compound, space group, functional, remark, result
Au3In, Pmmn, DFT (PBE), -, unit cell volume (Z = 2) 152.3 Å³
elemental selenium, P3121, MACE-MPA-0+D3(BJ) (machine-learned potential), doubtful: it relaxed to a cell whose proportions differ from the given one's by over 8%, unit cell volume 86.15 Å³; number of atoms in the cell 3